Simulation summary

## InAuI4 (space group I-4)
r2SCAN+rVV10 results
E_above_hull: 55 meV/atom
cohesive energy of the solid: 2.41 eV atom⁻¹
density: 5.83 g/cm^3
heat of formation with spin-orbit effects included: -0.346 eV atom⁻¹

## CuC2N8·H2O (space group C2/c)
r²SCAN results
E_above_hull: 340 meV/atom
cohesive energy of the solid: 4.54 eV atom⁻¹
density: 2.49 g/cm^3

## AgBiSnS4 (space group Imma)
r2SCAN+rVV10 results
E_above_hull: 26 meV/atom
cohesive energy of the solid: 3.46 eV atom⁻¹
density: 5.52 g/cm^3
heat of formation with spin-orbit effects included: -0.341 eV atom⁻¹

## C16H20O3S (space group Cc)
r2SCAN+rVV10 results
E_above_hull: 134 meV/atom
cohesive energy of the solid: 4.76 eV atom⁻¹
density: 1.34 g/cm^3

## AuBaF6 (space group C2/m)
r²SCAN results
E_above_hull: 113 meV/atom
cohesive energy of the solid: 3.57 eV atom⁻¹
density: 5.41 g/cm^3
heat of formation with spin-orbit effects included: -2.248 eV atom⁻¹

## CrSe3 (space group P21/m)
r2SCAN+rVV10 results
E_above_hull: 106 meV/atom
cohesive energy of the solid: 3.38 eV atom⁻¹
density: 5.27 g/cm^3

## C12H12HgI2N2 (space group P-1)
r2SCAN+rVV10 results
E_above_hull: 178 meV/atom
cohesive energy of the solid: 4.69 eV atom⁻¹
density: 2.97 g/cm^3
heat of formation with spin-orbit effects included: -0.072 eV atom⁻¹

## NiMgGe2O6 (space group C2/c)
r2SCAN+U results
E_above_hull: 54 meV/atom
density: 4.60 g/cm^3

## C20H18N4NiO6 (space group P-1)
r2SCAN+rVV10 results
E_above_hull: 189 meV/atom
cohesive energy of the solid: 5.13 eV atom⁻¹
density: 1.80 g/cm^3

## MoVLiO4Cl (space group P21/m)
r2SCAN+U results
E_above_hull: 125 meV/atom
density: 3.46 g/cm^3

## tetragonal lanthanum oxyfluoride
r²SCAN results
E_above_hull: 0.0 meV/atom
cohesive energy of the solid: 6.71 eV atom⁻¹
density: 5.97 g/cm^3
expt.: LaOF (phase not stated): density 6.02 g/cm³

## C24H42As2Br2Pd (space group P-1)
r2SCAN+rVV10 results
E_above_hull: 127 meV/atom
cohesive energy of the solid: 4.27 eV atom⁻¹
density: 1.86 g/cm^3